Crystal	Space group	Method	Total spin moment [μB per formula unit]
TiCu3Au2 intermetallic	C2/m	DFT (r2SCAN)	0.00